Calculated properties

DFT-r2SCAN predicts that the (110) surface of BaMgF4 [Cmcm] (ending in F over Ba, from the bulk band edges) has a surface IP of 7.41 eV. DFT-r2SCAN gives the (001) surface of BaPt(PO4)2 [C2/m] (ending in half a plane of Ba over O, from the bulk band edges) a surface IP of 3.23 eV. DFT-HSE06 predicts that the (310) facet of nickel cobalt chromium sulfide (NiCoCr4S8) [F-43m, no. 216] (terminated by half a layer of Cr2S4 over 2 S, from the bulk band edges) has a surface IP of 6.56 eV. DFT-r2SCAN predicts that the (111) facet of lutetium hafnium oxide (Lu2Hf2O7) [C2/m, no. 12] has a surface IP of 6.35 eV. HSEsol gives the (100) facet of Pb4SnSe2Te3 [I4mm, no. 107] (6.7 Å film) a surface IP of 4.54 eV. DFT-HSE06 gives the (010) surface of KCaBr3 [Pnma] (ending in KBr over Br, from the bulk band edges) a surface IP of 7.02 eV. DFT-r2SCAN predicts that the (71-1) facet of gallium titanium oxide (Ga4TiO8) [C2/m, no. 12] (terminated by Ga4TiO8 over Ga4TiO8, from the bulk band edges) has a surface IP of 7.91 eV. DFT (LDA) predicts that a 2D sheet of HgTeCl [P-1, no. 2] (1 layer) has a surface IP of 5.64 eV. DFT-HSE06 predicts that the (010) facet of strontium tin sulfide (SrSnS2) [P21/c, no. 14] (terminated by SrSnS over S, from the bulk band edges) has a surface IP of 4.01 eV. DFT-r2SCAN predicts that the (010) facet of ZnInON [Pmc21, no. 26] (terminated by InO over ZnN, from the bulk band edges) has a surface IP of 5.16 eV. DFT-r2SCAN gives the (102) facet of magnesium zinc selenide (MgZn3Se4) [I-42m, no. 121] a surface IP of 6.11 eV. DFT-r2SCAN predicts that the (100) facet of calcium ruthenium oxide (Ca4Ru2O9) [P21/c, no. 14] (terminated by half a layer of Ca over O and CaO, from the bulk band edges) has a surface IP of 3.01 eV. DFT-r2SCAN gives the (112) facet of magnesium copper arsenide (Mg5Cu2As4) [P-4m2, no. 115] a surface IP of 4.40 eV. DFT (LDA) predicts that the (11-20) facet of YZnAsO [R-3m, no. 166] (7.8 Å film) has a surface IP of 4.30 eV. DFT-PBEsol predicts that the (010) facet of In2HfSiO7 [Cm, no. 8] (13.2 Å film) has a surface IP of 6.87 eV. DFT-r2SCAN predicts that the (001) facet of copper indium gallium sulfide (Cu2InGaS4) [I-42m, no. 121] has a surface IP of 4.96 eV. DFT-r2SCAN predicts that the (10-10) facet of TlMnAs3S6 [P31c, no. 159] (terminated by half a layer of S over S, As, Tl, As, S, 2 S, As, S, 2 Mn, S, As, 2 S, S, As, Tl, As, S, 2 S and S, from the bulk band edges) has a surface IP of 5.38 eV. DFT-r2SCAN predicts that the (0001) surface of rhombohedral Al4C3 [R-3m] has a surface IP of 4.13 eV. DFT-r2SCAN predicts that the (010) surface of BiInO3 [Pnma] (ending in half a plane of BiO over O, from the bulk band edges) has a surface IP of 5.09 eV. r²SCAN+rVV10 predicts that the (01-15) facet of Ba2CaB6O12 [R-3, no. 148] has a surface IP of 5.89 eV. r²SCAN+rVV10 gives the (010) facet of magnesium manganese telluride (Mg2MnTe3) [Cc, no. 9] (terminated by MgMnTe2 over Mg2Te2, from the bulk band edges) a surface IP of 5.95 eV. DFT-r2SCAN gives the (120) facet of gadolinium tungsten oxide (Gd2WO6) [P212121, no. 19] (terminated by 2 O over O, from the bulk band edges) a surface IP of 7.02 eV. DFT-r2SCAN predicts that the (111) surface of Cs3U2O6(PO4) [C2/c] (ending in O over 0.5 Cs (out of CsO) and O, from the bulk band edges) has a surface IP of 5.63 eV. DFT-r2SCAN gives the (211) surface of Li4Ga3Si3O12Br [P-43n] (ending in O over O, half a plane of Li, Li (out of LiO) and GaSiO, from the bulk band edges) a surface IP of 7.95 eV.